Calculated properties

Formula, Space group, Theory, Remark, Result
SrMg2Sb2, "C2/m, #12", GGA-PBE, doubtful: the cell isn't fully relaxed, unit-cell volume 313.6 Å³; number of formula units Z 2
InBN2, "P-6m2, #187", rVV10, -, unit-cell volume 62.50 Å³; number of atoms in the cell 4; volume per atom 15.63 Å³
LaYO2, "C2/m, #12", r²SCAN, -, unit cell volume (16 atoms) 294.4 Å³; volume per atom 18.40 Å³
CdHgS2, "P3m1, #156", r2SCAN+SOC, -, conventional cell volume (12 atoms) 306.8 Å³
IrPd4Cu9Ga2, "Cmmm, #65", r²SCAN, -, unit cell volume 412.5 Å³; number of formula units Z 2; volume per atom 12.89 Å³
Na2PdF6, P321, r²SCAN, -, volume of the conventional unit cell (Z = 3) 377.5 Å³
Pt2NiCuAl6, P3m1, optPBE-vdW, -, conventional cell volume 155.5 Å³; number of formula units Z 1
AuGaS2, "P3m1, #156", GGA-PBE, -, conventional cell volume 89.18 Å³; number of formula units Z 1
CsKAuP, P21/m, r2SCAN+rVV10, -, volume of the conventional unit cell 245.6 Å³; number of formula units Z 2; volume per atom 30.70 Å³
NbCoGa5, "P4/mmm, #123", r²SCAN, -, cell volume 106.0 Å³; number of formula units Z 1
Bi2CoPdO6, "P21/c, #14", r2SCAN+U, -, cell volume V 246.4 Å³; number of formula units Z 2
Hf4Pt3Au, "Pm, #6", SevenNet-0 (machine-learned potential), -, unit cell volume (Z = 1) 153.7 Å³; volume per atom 19.21 Å³
Ge4TeS3, "P-1, #2", r2SCAN+D4, -, conventional cell volume 376.0 Å³; number of formula units Z 2
LiPt6Mg, "P4/mmm, #123", r²SCAN, -, volume of the unit cell 117.8 Å³; number of atoms in the cell 8
Cd5HgSe3Te3, "P3m1, #156", r2SCAN+D4, -, cell volume (12 atoms) 379.9 Å³; volume per atom 31.66 Å³
Ti4CuGa, "I422, #97", PET-OMat-S (machine-learned potential), -, conventional cell volume (12 atoms) 194.5 Å³; volume per atom 16.21 Å³
SrFe2SnO6, "P4/mmm, #123", MACE-MPA-0 (machine-learned potential), -, unit cell volume 120.1 Å³; number of atoms in the cell 10; volume per atom 12.01 Å³
Cu2InGaS4, "I-4, #82", r²SCAN, -, volume of the unit cell 317.9 Å³; number of atoms in the cell 16
stannite Cu2ZnGeSe4, -, optB88-vdW, -, volume of the unit cell 368.7 Å³; number of formula units Z 2
Lu2ZnS4, Pnma, r²SCAN, -, unit cell volume 635.0 Å³; number of formula units Z 4; volume per atom 22.68 Å³
Zr3N, "P-31c, #163", r²SCAN, -, cell volume 294.6 Å³; number of atoms in the cell 16; volume per atom 18.42 Å³
PtTa2S6, "C2/m, #12", r²SCAN, -, volume of the conventional unit cell 370.1 Å³; number of atoms in the cell 18
GeSiO4, Immm, rigid-ion Morse (force field), -, unit cell volume 426.5 Å³; number of formula units Z 8
SnPt3S6Se2, "P3m1, #156", GFN1-xTB (tight binding), -, unit cell volume 204.0 Å³; number of formula units Z 1
MoFeGa, "I4mm, #107", GGA-PBEsol, doubtful, cell volume 77.74 Å³; number of atoms in the cell 6
Zn2CdWO6, Imm2, r²SCAN, -, unit-cell volume 299.9 Å³; number of formula units Z 2
Ba2SnTiO6, "Amm2, #38", rigid-ion Morse (force field), doubtful, volume of the conventional unit cell 268.8 Å³; number of formula units Z 2
Ta2Co, "I4/mcm, #140", r²SCAN, -, cell volume 183.5 Å³; number of atoms in the cell 12
CaMnO3, "Pnma, #62", r2SCAN+U+rVV10, -, volume of the unit cell 204.6 Å³; number of formula units Z 4; volume per atom 10.23 Å³
Sc2Te2S, "C2/m, #12", r2SCAN+rVV10, -, unit cell volume 1100 Å³; number of formula units Z 8
Na2VCoH6, "Fm-3m, #225", r2SCAN+rVV10, -, volume of the conventional unit cell (40 atoms) 346.8 Å³
ReO2, P42/mnm, vdW-DF, -, unit cell volume 67.49 Å³; number of formula units Z 2